Simulation summary

Within r²SCAN+U, AlCrF$_6$In (C2) is found to have a Cv (T = 50 K) of 53.1 J/(mol K), a Cv (T = 100 K) of 96.3 J/(mol K), a Cv (T = 200 K) of 156.6 J/(mol K), a Cv (T = 298 K) of 186.3 J/(mol K), a Cv (T = 600 K) of 213.3 J/(mol K) and a Cv (T = 1000 K) of 220.5 J/(mol K). Within r²SCAN, quasi-harmonic to first order, at constant pressure, with the electrons' part, if any, ε-Cu3Sn (Pmmn) is found to have a C$_P$ (r²SCAN, T = 300 K) of 101.2 J/(mol K). In the lab, Cu3Sn (Pmmn) shows a heat capacity of 101 J/(mol K) (orthorhombic Cu3Ti type). Ca2La3Ir2 (C2/m) was studied in r2SCAN, where its convex hull distance ΔE$_{hull}$ equals 28 meV/atom, its cohesive energy equals 4.83 eV atom⁻¹, its DOS(E$_F$) equals 0.74 per eV per atom, its band-structure Sommerfeld coefficient γ$_{band}$ equals 12.18 mJ/(mol K²), its density ρ equals 6.86 g cm⁻³ and its E$_{form}$ (SOC) equals -0.495 eV atom⁻¹. Within r2SCAN, Sr2NiZn2P3 (P63/mmc) is found to have a convex hull distance ΔE$_{hull}$ of 40 meV/atom, a cohesive energy of 3.54 eV atom⁻¹, a DOS(E$_F$) of 0.27 per eV per atom, a band-structure Sommerfeld coefficient γ$_{band}$ of 5.12 mJ/(mol K²) and a density ρ of 4.71 g cm⁻³. Ba$_2$ScCmO$_6$ (Fm$\bar{3}$m) was studied in r2SCAN, where its convex hull distance ΔE$_{hull}$ equals 12 meV/atom, its cohesive energy equals 5.98 eV atom⁻¹, its DOS(E$_F$) equals 0.25 per eV per atom, its band-structure Sommerfeld coefficient γ$_{band}$ equals 0.70 ×10⁻⁴ k_B/K per atom, its density ρ equals 7.22 g cm⁻³ and its net magnetic moment equals 5 μB per formula unit. Within r²SCAN+rVV10, Ba$_2$CaTe$_2$ (P4/mbm) is found to have a convex hull distance ΔE$_{hull}$ of 71 meV/atom, a cohesive energy of 3.95 eV atom⁻¹, a DOS(E$_F$) of 0.14 per eV per atom, a band-structure Sommerfeld coefficient γ$_{band}$ of 1.70 mJ/(mol K²), a density ρ of 4.96 g cm⁻³ and an E$_{form}$ (SOC) of -1.614 eV atom⁻¹. Within r²SCAN+rVV10, amorphous Ta$_{0.74}$Mg$_{0.19}$Al$_{0.07}$O$_{2.145}$ (remark: a learned potential made the glass) is found to have a S$_{vib}$(300 K) of 2.33 k_B per atom and a vibrational zero-point energy of 73.2 meV/atom. Within PBEsol, harmonic, CN$_4$Ti$_5$ (R$\bar{3}$m) is found to have a ratio of upper to lower edge frequency of the lowest phonon band gap (PBEsol, 1 if no gap) of 1.31, a PBEsol zero-point energy of 76.5 meV/atom, a PBEsol vibrational entropy S$_{vib}$ at 298 K of 142 J/(mol K) and a volumetric heat capacity at 298 K (PBEsol, harmonic approximation) of 3.16 MJ/(m³·K). Al$_2$Ca$_2$InPt$_5$ (P4/mbm) was studied in r2SCAN, where its convex hull distance ΔE$_{hull}$ equals 95 meV/atom, its cohesive energy equals 5.16 eV atom⁻¹, its DOS(E$_F$) equals 0.34 per eV per atom, its band-structure Sommerfeld coefficient γ$_{band}$ equals 8.0 mJ/(mol K²), its density ρ equals 11.37 g cm⁻³ and its E$_{form}$ (SOC) equals -0.906 eV atom⁻¹. amorphous Co$_{0.6}$Fe$_{0.2}$B$_{0.2}$ was studied in r2SCAN (remark: a learned potential made the glass), where its S$_{vib}$(300 K) equals 3.01 k_B per atom and its vibrational zero-point energy equals 48.2 meV/atom. Within r²SCAN+rVV10, GeTe (Pnma) is found to have a vib. entropy (50 K) of 17.0 J/(mol K), a vib. entropy (100 K) of 39.6 J/(mol K), a vib. entropy (200 K) of 69.8 J/(mol K), a vib. entropy (298 K) of 89.0 J/(mol K), a vib. entropy (600 K) of 123.2 J/(mol K) and a vib. entropy (1000 K) of 148.6 J/(mol K). In experiments on GeTe (trigonal, R3m), the standard entropy is 88.9 J/(mol K) (298 K). Within r2SCAN, Co$_6$NiRh (P$\bar{6}$m2) is found to have a convex hull distance ΔE$_{hull}$ of 31 meV/atom, a cohesive energy of 4.79 eV atom⁻¹, a DOS(E$_F$) of 0.83 per eV per atom, a band-structure Sommerfeld coefficient γ$_{band}$ of 15.68 mJ/(mol K²) and a density ρ of 9.59 g cm⁻³.